## CaLaAu2Ge2 (P-3m1)
r2SCAN results
mass per unit volume: 8.57 g/cc
E_compound − E_competing phases: 19 meV/atom
cohesive energy (E_coh): 4.30 eV per atom
density of states at the Fermi level: 0.49 per eV per atom

## Th2UO6 (P-3m1)
r²SCAN+U results
mass per unit volume: 10.27 g/cc
E_compound − E_competing phases: 9 meV/atom

## YZrPt4 (Amm2)
r2SCAN results
mass per unit volume: 15.03 g/cc
E_compound − E_competing phases: 109 meV/atom
cohesive energy (E_coh): 6.51 eV per atom
density of states at the Fermi level: 0.33 per eV per atom

## Ta3NiSe (P4/mmm)
r²SCAN+rVV10 results
mass per unit volume: 13.28 g/cc
E_compound − E_competing phases: 81 meV/atom
cohesive energy (E_coh): 6.91 eV per atom
density of states at the Fermi level: 0.53 per eV per atom